With r2SCAN and HSE06, we obtain for Sr2Cu(SeO3)3 (P-1) a strongest infrared line of 653 cm-1, a strongest infrared line's intensity of 1026 km/mol, a total infrared intensity of 6992 km/mol and a highest polar longitudinal frequency of 841 cm-1.
Calculations on Bi2O3 (P21/c) with r²SCAN yield a strongest infrared line of 296 cm-1, a strongest infrared line's intensity of 524 km/mol, a total infrared intensity of 5215 km/mol and a highest polar longitudinal frequency of 614 cm-1.
Calculations on Co2P2O7 (P-1) with PBEsol+U yield a strongest infrared line of 1016 cm-1, a strongest infrared line's intensity of 2245 km/mol, a total infrared intensity of 9338 km/mol and a highest polar longitudinal frequency of 1201 cm-1.
Calculations on Na3Mg(CO3)2Cl (Fd-3) with r²SCAN yield a strongest infrared line of 1457 cm-1, a strongest infrared line's intensity of 2859 km/mol, a total infrared intensity of 6923 km/mol and a highest polar longitudinal frequency of 1536 cm-1.
With r2SCAN+rVV10 and r2SCAN, we obtain for RbNaS (P4/nmm) a strongest infrared line of 204 cm-1, a strongest infrared line's intensity of 309 km/mol, a total infrared intensity of 524 km/mol and a highest polar longitudinal frequency of 279 cm-1.
With r2SCAN+rVV10 and r2SCAN, we obtain for ZnBr2 (I41/acd) a strongest infrared line of 196 cm-1, a strongest infrared line's intensity of 77.4 km/mol, a total infrared intensity of 254 km/mol and a highest polar longitudinal frequency of 243 cm-1.
With PBEsol+U, we obtain for Ag3AuF12 (P-1) a strongest infrared line of 484 cm-1, a strongest infrared line's intensity of 1023 km/mol, a total infrared intensity of 3335 km/mol and a highest polar longitudinal frequency of 639 cm-1.
With r2SCAN+rVV10 and r2SCAN, we obtain for NaH2AsO4·H2O (P21/m) a strongest infrared line of 2724 cm-1, a strongest infrared line's intensity of 5692 km/mol, a total infrared intensity of 11885 km/mol and a highest polar longitudinal frequency of 3558 cm-1.
With r²SCAN, we obtain for KGaAs2O7 (P-1) a strongest infrared line of 881 cm-1, a strongest infrared line's intensity of 896 km/mol, a total infrared intensity of 5900 km/mol and a highest polar longitudinal frequency of 975 cm-1.
With r²SCAN, we obtain for LaCuTeS (P21/c) a strongest infrared line of 211 cm-1, a strongest infrared line's intensity of 342 km/mol, a total infrared intensity of 1383 km/mol and a highest polar longitudinal frequency of 291 cm-1.
With r²SCAN, we obtain for GeB4O7 (Pmn21) a strongest infrared line of 744 cm-1, a strongest infrared line's intensity of 1336 km/mol, a total infrared intensity of 13219 km/mol and a highest polar longitudinal frequency of 1361 cm-1.
Calculations on Ba2CoGe2O7 (P-421m) with r2SCAN+U and HSE06 yield a strongest infrared line of 686 cm-1, a strongest infrared line's intensity of 1559 km/mol, a total infrared intensity of 6364 km/mol and a highest polar longitudinal frequency of 848 cm-1.
With r2SCAN and HSE06, we obtain for alpha-AgSO4 (C2/c) a strongest infrared line of 1036 cm-1, a strongest infrared line's intensity of 2385 km/mol, a total infrared intensity of 6967 km/mol and a highest polar longitudinal frequency of 1184 cm-1.
With r2SCAN+U and HSE06, we obtain for SrMgCoF6 (P-31c) a strongest infrared line of 381 cm-1, a strongest infrared line's intensity of 868 km/mol, a total infrared intensity of 2050 km/mol and a highest polar longitudinal frequency of 535 cm-1.
With r2SCAN+U and HSE06, we obtain for hexagonal indium manganite (P63cm) a strongest infrared line of 320 cm-1, a strongest infrared line's intensity of 1720 km/mol, a total infrared intensity of 4537 km/mol and a highest polar longitudinal frequency of 739 cm-1.
With r2SCAN+rVV10 and r2SCAN, we obtain for Sr3AlAs3 (Cmce) a strongest infrared line of 320 cm-1, a strongest infrared line's intensity of 374 km/mol, a total infrared intensity of 2151 km/mol and a highest polar longitudinal frequency of 358 cm-1.
Calculations on Bi2CuScS5 (Cmc21) with r²SCAN yield a strongest infrared line of 198 cm-1, a strongest infrared line's intensity of 1641 km/mol, a total infrared intensity of 4645 km/mol and a highest polar longitudinal frequency of 335 cm-1.
With r²SCAN, we obtain for Sr3AlHO4 (I4/mcm) a strongest infrared line of 623 cm-1, a strongest infrared line's intensity of 1296 km/mol, a total infrared intensity of 7273 km/mol and a highest polar longitudinal frequency of 1062 cm-1.
Calculations on inverse perovskite Ba3GeO (Pnma) with r2SCAN+rVV10 and r2SCAN yield a strongest infrared line of 187 cm-1, a strongest infrared line's intensity of 532 km/mol, a total infrared intensity of 2823 km/mol and a highest polar longitudinal frequency of 306 cm-1.
With r2SCAN+rVV10 and r2SCAN, we obtain for NH4NaSO4·2H2O (P212121) a strongest infrared line of 3428 cm-1, a strongest infrared line's intensity of 1659 km/mol, a total infrared intensity of 13706 km/mol and a highest polar longitudinal frequency of 3597 cm-1.
With r2SCAN and PBEsol+U, we obtain for stannite-type Cu2FeGeS4 a strongest infrared line of 356 cm-1, a strongest infrared line's intensity of 505 km/mol, a total infrared intensity of 1274 km/mol and a highest polar longitudinal frequency of 370 cm-1.
With PBEsol+U, we obtain for La2MgIrO6 (P21/c) a strongest infrared line of 387 cm-1, a strongest infrared line's intensity of 942 km/mol and a total infrared intensity of 8313 km/mol.
With r2SCAN+rVV10 and r2SCAN, we obtain for BaCaTe2 (R-3m) a strongest infrared line of 146 cm-1, a strongest infrared line's intensity of 481 km/mol, a total infrared intensity of 823 km/mol and a highest polar longitudinal frequency of 207 cm-1.
With r²SCAN, we obtain for tetragonal spinel lithium zinc niobate a strongest infrared line of 649 cm-1, a strongest infrared line's intensity of 1216 km/mol, a total infrared intensity of 6364 km/mol and a highest polar longitudinal frequency of 835 cm-1.